We ran DFT-PBEsol on CuBaAs (space group P-6m2) and found that its unit cell volume (3 atoms) is 72.36 Å³ and its volume per atom is 24.12 Å³.